Simulation summary

Task: estimate the r2SCAN result for Ti₅Zn [P6̄2m].
Answer: density of states at the Fermi energy 0.49 per eV per atom

Q: What does r2SCAN+rVV10 with HSE06 band edges give for Ni(111) in contact with LaAlO₃(101̄4)?
A: The electron barrier height is 1.53 eV.

Task: estimate the r2SCAN+rVV10 with HSE06 band edges result for P4/mbm KAlF4(001) on Pa-3 MgTe2(100).
Answer: valence band offset ΔEv (positive if lower in MgTe₂) -2.38 eV and conduction band offset ΔEc (positive if lower in MgTe₂) 5.58 eV

Task: estimate the r2SCAN result for RbNaN₄ [I4₁/amd].
Answer: V/N 17.4 Å3/atom

Task: estimate the r2SCAN result for Pd₇In [I4/mmm] ([100] axis strained uniaxially by +3%).
Answer: lattice parameter c 15.74 Å, ρ 11.53 g/cm3, mean nearest-neighbour distance 2.755 Å, d_min(Pd–first shell) 2.744 Å, longest Pd–X distance (X = first-shell neighbor) 2.840 Å and average strain perpendicular to the loading direction -1.261 %

Task: estimate the r2SCAN result for Ti₂PtAuAl₂ [P6̄m2].
Answer: incompressibility 156 GPa

Q: What does HSE06 give for Rh₃IrPt₄ [C2/m]?
A: The theoretical E_gap is 0.00 eV.

Task: estimate the r2SCAN+rVV10 shifted to the HSE06 gap result for Rb₂NaAlSb₂ [Ibam].
Answer: refractive index na at 589 nm 3.40, refractive index for 589 nm light polarised parallel to the b-axis 3.20 and nc(589 nm) 3.49

Task: estimate the r2SCAN result for Sr₈In₂Ga [C2/m].
Answer: theoretical E_gap 0.00 eV

Task: estimate the r2SCAN result for Ca₂MgCu₃ [R3̄m].
Answer: incompressibility 54 GPa

Task: estimate the r2SCAN result for Ba₃Bi₂RuO₉ [P1̄].
Answer: average on-site harmonic force constant for barium 81 N/m, average on-site harmonic force constant for bismuth 255 N/m, average on-site harmonic force constant for ruthenium 455 N/m and average on-site harmonic force constant for oxygen 117 N/m

Task: estimate the r2SCAN result for NbCoRh₂ [P4/mmm].
Answer: resistivity × MFP, worst axis 19.4 ×10⁻¹⁶ Ω m²

Task: estimate the r2SCAN result for RhSnS [P2₁/c].
Answer: heat of formation -0.61 eV atom⁻¹

Task: estimate the HSE06 result for neutral V_Ge (site 4 of 5) in Sn₄SiGe₅ [Cm] (30-atom supercell).
Answer: electronic DOS in a window of about ±0.4 eV centered on the Fermi energy 0.141 states/eV per atom

Q: What does r2SCAN give for Mn2TiGa [Fm-3m]?
A: The incompressibility is 86 GPa.

Task: estimate the r2SCAN+D3(BJ) result for the (010) surface of SrCa4S5 [C2/m] (8.1 Å film).
Answer: specific surface energy 1.13 J/m2

Q: What does HSE06 give for a random solid solution of GaₓSc₁₋ₓTaO₄ (x = 0.35) [P2/c]?
A: The conduction band edge near k = (0.12, 0, 0.36) relative to the VBM is 5.58 eV, the conduction band edge near k = (0.29, 0.49, 0.35) relative to the VBM is 5.84 eV, the conduction band edge near k = (0.05, 0.5, 0.34) relative to the VBM is 5.89 eV, the conduction band edge near k = (0.36, 0, −0.39) relative to the VBM is 5.95 eV, the conduction band edge near k = (0.3, 0, 0.18) relative to the VBM is 5.98 eV and the gap from the valence-band maximum to the conduction-band edge at zone-boundary k = (0, 0.5, 0) is 6.06 eV.

Task: estimate the r2SCAN+U result for Ge₂V₂O₇ [C2/c].
Answer: energy offset ΔE to the next same-spin valence band 0.00 eV

Q: What does r2SCAN+rVV10 give for RbPbSmBr6 [P-31c]?
A: The electron eff. mass (ab plane) is 7.7 m_e and the electron mass parallel to the c-axis is 25 m_e.

Task: estimate the AM05 result for rubidium tetrafluorozincate [I4/mmm] (fixed Rb₂CdF₄ cell).
Answer: wavenumber of the lowest-lying optical phonon at the Brillouin zone centre (negative if imaginary) -47.55 cm⁻¹

Q: What does r2SCAN give for Pd2Zn [Pnma]?
A: The C11 is 255 GPa, the C12 is 124 GPa, the C13 is 104 GPa, the C22 is 227 GPa, the C23 is 148 GPa and the C33 is 258 GPa.

Q: What does r2SCAN give for SrMg3Ag2 [P6/mmm]?
A: The modulus of rigidity (G) is 20.9 GPa, the Young's modulus is 54.0 GPa, the Poisson's ratio is 0.29, the ρ is 4.30 g/cm3, the bulk modulus under hydrostatic loading is 42.1 GPa and the universal anisotropy index (5G_V/GR + KV/KR − 6) is 0.23.

Task: estimate the r2SCAN+U result for Mn3Cr(PO4)6 [R3].
Answer: μ_0M_s 0.26 T

Task: estimate the SevenNet-l3i5 (machine-learned potential) result for BaIn₂AgZn [I4mm] (fixed BaMg₂AgZn cell) (remark: without LO-TO splitting).
Answer: highest Γ-point phonon frequency 157 cm⁻¹